Task: estimate the HISS result for La5Si2O12 (space group C2/m).
Answer: volume of the unit cell (38 atoms) 539.0 Å³

Q: What does GGA-PBEsol give for stannite CuZn2InS4 (space group I-42m)?
A: The unit cell volume (16 atoms) is 319.4 Å³.

Task: estimate the GGA-PBEsol result for Pb2SSe (space group P-4m2).
Answer: conventional cell volume 147.8 Å³ and number of atoms in the cell 4

Q: What does r²SCAN give for the palladium telluride Pd7Te4 (space group P-43m)?
A: The unit cell volume is 235.5 Å³, the number of formula units Z is 1 and the volume per atom is 21.41 Å³.